First-principles data

According to r²SCAN, Ti6CoTe2 (space group P-62m, No. 189) has a mean Bader charge (Ti) of 0.98 e, a mean Bader charge (Co) of -2.35 e and a mean Bader charge (Te) of -1.76 e.
According to r2SCAN, harmonic, V5Si3N (space group P6_3/mcm, No. 193) has a lowest optical phonon at Γ (negative if imaginary) by r2SCAN of 162 cm⁻¹, a highest phonon at Γ without the LO shift by r2SCAN of 721 cm⁻¹, a lowest phonon among the waves that double the cell (negative if imaginary) by r2SCAN of 122 cm⁻¹, a most imaginary phonon (negative, or 0 if there is none) by r2SCAN of 0 cm⁻¹, a top of the phonon spectrum by r2SCAN of 722 cm⁻¹ and a mean phonon frequency by r2SCAN of 318 cm⁻¹.
According to DD-RSH-CAM, interstitial H in MgCdO2 (space group Cm) has a transition level above valence band (+1/0) of 3.68 eV and a transition level below conduction band (+1/0) of 0.06 eV.
According to optPBE-vdW, PdRu7Ge4 (space group P-3m1, No. 164) (remark: doubtful: it includes the strain energy of another functional's geometry) has a formation energy of 0.0 eV per atom.
At the r²SCAN level, YMgCuP2 (space group P3m1, No. 156) shows a powder d of 25.9 pm/V, a largest d with pump and harmonic polarised alike of 33.8 pm/V and a Miller ratio of 0.019 pm/V.
At the r²SCAN level, Bi2O2(SO4) (space group C2/c, No. 15) (T/K = 300) shows a lattice thermal conductivity within one 100 nm grain (a) of 0.88 W/(m K), a lattice thermal conductivity within one 100 nm grain (b) of 1.2 W/(m K) and a lattice thermal conductivity within one 100 nm grain (c) of 1.6 W/(m K).
At the r2SCAN + SOC level, CrMnB3 (space group Cmcm, No. 63) shows an orbital moments (spins along c, Cr) of -0.012 μB.
According to MACE-MPA-0 (machine-learned potential), Er2PdAg (space group P4/mmm, No. 123) has a volume of 22 Å³ per atom.
According to r2SCAN+rVV10 shifted to the HSE06 gap, Mg2ScCl6 (space group P-1, No. 2) has a refractive index at 589 nm (along b) of 0.01, a refractive index at 589 nm (at 34° from a) of 1.76 and a refractive index at 589 nm (at 44° from c) of 1.82.
According to r2SCAN+rVV10, cubic TiN(100) on rhombohedral Al4C3(0001) (remark: this method failed a lab check: work of separation) has a work of separation of 1.34 J/m².
According to HSE06, a Cd-site vacancy in ordered Hg0.25Cd0.75Te (space group I-42m, No. 121) (site multiplicity 2, Wyckoff letter b, coordinates 0, 0, 0.5) (remark: further charges may be stable) has a transition level above valence band (+2/0) of 0.22 eV, a transition level below conduction band (+2/0) of 0.93 eV, a transition level above valence band (0/-2) of 0.54 eV and a transition level below conduction band (0/-2) of 0.61 eV.
According to r2SCAN+rVV10, the (100) facet of NH4K5Zn4Sn5S17 (space group I-4m2, No. 119) (S-terminated, with 2 K, Sn and ZnS5 beneath) has a surface energy of 0.4 J/m².
At the r²SCAN level, YCo4Zn (space group F-43m, No. 216) shows a reflectance (450 nm) of 54 %, a reflectance (550 nm) of 60 %, a reflectance (633 nm) of 64 % and a reflectance (650 nm) of 66 %.
According to r2SCAN+rVV10, C30H36S4 (space group P-1, No. 2) has an energy above hull of 114 meV/atom, a cohesive energy of 4.73 eV/atom and a density of 1.35 g/cm³.
According to PET-OMat-S (machine-learned potential), CaNi2Sb2 (space group P4/nmm, No. 129) has a volume of 20 Å³ per atom.
According to HISS, Hg4ZnS4Se (space group R3m, No. 160) has a calculated smallest direct gap of 1.088 eV.
At the r²SCAN level, ZrCo2Ni4 (space group I4/mmm, No. 139) shows a bulk modulus of 195 GPa.
At the PBEsol + SOC level, PtSbS (space group P2_13, No. 198) shows a resistivity rise at 300 K of 0.36 % per K, a resistivity at 77 K of 12 μΩ cm, a resistivity of 8nm wire along best of three axes at 300 K of 120 μΩ cm, a current weighted mean free path at 300 K of 5.4 nm, a Drude lifetime at 300 K of 9.0 fs and an electronic thermal conductivity by Wiedemann Franz at 300 K of 10 W/(m K).
At the r²SCAN level, Zr2TaNbO8F2 (space group P2) (+2.25% biaxial strain in the (001) plane, other dimensions held) shows an energy relative to the unstrained cell of 15.53 meV/atom and a mean in-plane stress, positive in tension of 7.822 GPa.
At the r²SCAN level, ThIr3B2 (space group P6/mmm, No. 191) shows a vibrational free energy (50 K) of 40 meV/atom, a vibrational free energy (100 K) of 36 meV/atom, a vibrational free energy (200 K) of 16 meV/atom, a vibrational free energy (298 K) of -13 meV/atom, a vibrational free energy (600 K) of -142 meV/atom and a vibrational free energy (1000 K) of -372 meV/atom.
At the HSE06 level, the (11-20) surface of CaHfO3 (space group R-3) (5.5 Å film) shows a surface energy of 1.2 J/m².
According to HSEsol+SOC, Na5PO4Te (space group P4/nmm, No. 129) has a calculated smallest direct gap of 3.472 eV and a hole mass (harmonic mean over directions) of 1.260 m_e.
At the r²SCAN level, Ti2NbAl3 (space group Cmmm, No. 65) shows an interband ε2 (0.5 eV) of 67, an interband ε2 (0.75 eV) of 37, an interband ε2 (1 eV) of 28, an interband ε2 (1.25 eV) of 24, an interband ε2 (1.5 eV) of 21 and an interband ε2 (2 eV) of 17.
At the r²SCAN level, NaCaBe2(BO3)2F (space group Cc) shows an energy above hull of 13 meV/atom, a cohesive energy of 6.10 eV/atom and a density of 2.76 g/cm³.
According to r2SCAN shifted to the HSE06 gap, BaYAgO3 (space group P2_1/m, No. 11) has an onset of direct absorption at 1 per μm of 3.77 eV, a calculated onset above band gap of 0.30 eV, an onset of direct absorption at 10 per μm of 4.13 eV, a direct absorption at 589 nm of 0.00 per μm and an efficiency of an ideal solar cell 0.5 μm thick by direct absorption of 0.3 %.
According to r²SCAN, Ta4VW5 (space group P4/mmm, No. 123) has a volume of 16 Å³ per atom.
At the optPBE-vdW level, Mn2Ge (space group Fmmm) shows a density of states within about 0.4 eV of the Fermi level of 1.043 states/eV per atom, a spin polarisation near the Fermi level of -7.14 % and a largest spin moment on one atom of 3.093 μB.
According to HSE06, Ta6CSb (space group R-3, No. 148) has a calculated band gap of 0.0 eV.
According to r²SCAN, CaPu2B10O19 (space group C2) has a volume of 10 Å³ per atom.
According to r2SCAN+rVV10, C14H10F2N2 (space group P2_1/c, No. 14) has an energy above hull of 338 meV/atom, a cohesive energy of 5.19 eV/atom and a density of 1.52 g/cm³.
At the r²SCAN level, Y3RhPt (space group P21/c) shows a field gradient Vzz (Rh) of 7.05 ×10²¹ V/m² and a field gradient's asymmetry (Rh) of 0.97.
According to PET-OMat-S (machine-learned potential), MgMnPt2 (space group Pmmm, No. 47) (uniaxial strain ε = +2.25% along [110]) has a volume of 16 Å³ per atom.